| Formula | Symmetry | Theory | Remark | Result |
|---|---|---|---|---|
| W6Ti4O25 | I-4 | r2SCAN+U | - | volume of the unit cell (Z = 2) 898.8 Å³ |
| In2AlGaP2Sb2 | Pm | PET-OMat-S (machine-learned potential) | - | conventional cell volume 224.1 Å³; number of formula units Z 1 |
| ordered Ga0.375Al0.625 | Cmmm | HISS+SOC | doubtful: it relaxed to a cell whose proportions differ from the given one's by over 8% | unit cell volume 264.6 Å³; number of atoms in the cell 16 |
| NiCoV4O12 | P1 | r2SCAN+U | - | unit cell volume (Z = 1) 238.3 Å³ |
| ZnCu2SiSe4 | Pnma | r2SCAN+rVV10 | - | cell volume V (Z = 4) 679.4 Å³; volume per atom 21.23 Å³ |
| cubic TiPbO3 | - | LDA | - | unit-cell volume (Z = 1) 58.67 Å³ |
| SmCsS2 | R-3m | PBEsol | - | volume of the unit cell (hexagonal axes) 353.1 Å³; number of formula units Z 3 |
| Zn3CdS2Te2 | Cmm2 | Stillinger-Weber (force field) | - | cell volume 405.1 Å³; number of formula units Z 2 |